Simulation summary

Cd2MnO6Pu (R-3)
functional: r2SCAN+U
principal EFG component V_zz at the O site: 5.25 ×10²¹ V/m²
asymmetry parameter of the electric field gradient at O: 0.93
size of the O NMR quadrupolar coupling C_Q: 3.25 MHz
highest NQR transition frequency for O: 0.870 MHz

C13H18O2S5 (C2/c)
functional: r2SCAN+rVV10
principal EFG component V_zz at the O site: -14.2 ×10²¹ V/m²
asymmetry parameter of the electric field gradient at O: 0.14
size of the O NMR quadrupolar coupling C_Q: 8.82 MHz
highest NQR transition frequency for O: 2.64 MHz

Ac3AgS7Si (P63)
functional: r2SCAN meta-GGA
principal EFG component V_zz at the Ag site: 16.2 ×10²¹ V/m²
asymmetry parameter of the electric field gradient at Ag: 0.00
principal EFG component V_zz at the Ac site: 17.2 ×10²¹ V/m²
asymmetry parameter of the electric field gradient at Ac: 0.95
principal EFG component V_zz at the Si site: -0.92 ×10²¹ V/m²
asymmetry parameter of the electric field gradient at Si: 0.00

LaPdRh (Imma)
functional: r2SCAN meta-GGA
principal EFG component V_zz at the La site: 0.62 ×10²¹ V/m²
asymmetry parameter of the electric field gradient at La: 0.84
size of the La NMR quadrupolar coupling C_Q: 3.07 MHz
highest NQR transition frequency for La: 0.608 MHz
principal EFG component V_zz at the Rh site: -8.88 ×10²¹ V/m²
asymmetry parameter of the electric field gradient at Rh: 0.00

I6Tl3Y (C2)
functional: r2SCAN+rVV10
principal EFG component V_zz at the Y site: 0.47 ×10²¹ V/m²
asymmetry parameter of the electric field gradient at Y: 0.26

Mo4Si3V (I4/mcm)
functional: r2SCAN meta-GGA
principal EFG component V_zz at the V site: -0.89 ×10²¹ V/m²
asymmetry parameter of the electric field gradient at V: 0.00
size of the V NMR quadrupolar coupling C_Q: 1.12 MHz
highest NQR transition frequency for V: 0.241 MHz
principal EFG component V_zz at the Mo site: -3.36 ×10²¹ V/m²
asymmetry parameter of the electric field gradient at Mo: 0.82

MgNScZr2 (P4/mmm)
functional: r2SCAN meta-GGA
principal EFG component V_zz at the Sc site: -5.64 ×10²¹ V/m²
asymmetry parameter of the electric field gradient at Sc: 0.00
size of the Sc NMR quadrupolar coupling C_Q: 30.0 MHz
highest NQR transition frequency for Sc: 6.43 MHz
principal EFG component V_zz at the Mg site: -0.12 ×10²¹ V/m²
asymmetry parameter of the electric field gradient at Mg: 0.00

wolframite-type FeO4W
functional: r2SCAN+U
principal EFG component V_zz at the Fe site: 19.0 ×10²¹ V/m²
asymmetry parameter of the electric field gradient at Fe: 0.04
principal EFG component V_zz at the W site: 17.9 ×10²¹ V/m²
asymmetry parameter of the electric field gradient at W: 0.53

ordered Cs0.5Rb0.5SnCl3 (C2/c)
functional: r2SCAN+rVV10
principal EFG component V_zz at the Cs site: 6.62 ×10²¹ V/m²
asymmetry parameter of the electric field gradient at Cs: 0.93
size of the Cs NMR quadrupolar coupling C_Q: 0.549 MHz
highest NQR transition frequency for Cs: 0.107 MHz
principal EFG component V_zz at the Rb site: -1.85 ×10²¹ V/m²
asymmetry parameter of the electric field gradient at Rb: 0.18

CoSe2Te (C2/m)
functional: r2SCAN meta-GGA
principal EFG component V_zz at the Co site: 3.22 ×10²¹ V/m²
asymmetry parameter of the electric field gradient at Co: 0.10
size of the Co NMR quadrupolar coupling C_Q: 32.7 MHz
highest NQR transition frequency for Co: 7.00 MHz
principal EFG component V_zz at the Te site: 59.6 ×10²¹ V/m²
asymmetry parameter of the electric field gradient at Te: 0.06

Ga2GeTe4 (I-4)
functional: r2SCAN+rVV10
principal EFG component V_zz at the Ge site: 1.61 ×10²¹ V/m²
asymmetry parameter of the electric field gradient at Ge: 0.00
size of the Ge NMR quadrupolar coupling C_Q: 7.62 MHz
highest NQR transition frequency for Ge: 1.27 MHz
principal EFG component V_zz at the Te site: -25.8 ×10²¹ V/m²
asymmetry parameter of the electric field gradient at Te: 0.59

CdS2O3·2H2O (P21/c)
functional: r2SCAN+rVV10
principal EFG component V_zz at the Cd site: -5.22 ×10²¹ V/m²
asymmetry parameter of the electric field gradient at Cd: 0.17

AlCsO8Si3 (P-1)
functional: r2SCAN meta-GGA
principal EFG component V_zz at the Cs site: 8.21 ×10²¹ V/m²
asymmetry parameter of the electric field gradient at Cs: 0.99
size of the Cs NMR quadrupolar coupling C_Q: 0.681 MHz
highest NQR transition frequency for Cs: 0.131 MHz
principal EFG component V_zz at the Al site: 0.91 ×10²¹ V/m²
asymmetry parameter of the electric field gradient at Al: 0.79

CaF5Sb (Cc)
functional: r2SCAN meta-GGA
principal EFG component V_zz at the Ca site: 3.03 ×10²¹ V/m²
asymmetry parameter of the electric field gradient at Ca: 0.26
size of the Ca NMR quadrupolar coupling C_Q: 2.99 MHz
highest NQR transition frequency for Ca: 0.637 MHz
principal EFG component V_zz at the Sb site: -25.8 ×10²¹ V/m²
asymmetry parameter of the electric field gradient at Sb: 0.38

Ge2PdY (Immm)
functional: r2SCAN meta-GGA
principal EFG component V_zz at the Pd site: 3.63 ×10²¹ V/m²
asymmetry parameter of the electric field gradient at Pd: 0.68
size of the Pd NMR quadrupolar coupling C_Q: 57.9 MHz
highest NQR transition frequency for Pd: 16.2 MHz

G-phase Al12Mn
functional: r2SCAN meta-GGA
principal EFG component V_zz at the Mn site: 0.00 ×10²¹ V/m²
principal EFG component V_zz at the Al site: -1.15 ×10²¹ V/m²
asymmetry parameter of the electric field gradient at Al: 0.95
size of the Al NMR quadrupolar coupling C_Q: 4.07 MHz
highest NQR transition frequency for Al: 1.09 MHz